Mg4La2PdPt [Amm2] by SOGGA → unit cell volume (Z = 2) 364.2 Å³
Hf2Sn [I4/mcm] by OFR2 → unit cell volume 259.3 Å³, number of formula units Z 4, volume per atom 21.61 Å³
Cr2Mn3Al [P4/mmm] by r2SCAN → cell volume (6 atoms) 67.14 Å³
CsRbHfBr4I2 [Cm] by r2SCAN → unit cell volume (18 atoms) 703.7 Å³